r2SCAN predicts that CoMoGe in Pnma, No. 62 (pressurized to 4 GPa) has a first-shell Mo bond distance (max.) of 2.846 Å and a ΔV/V of -1.653 %.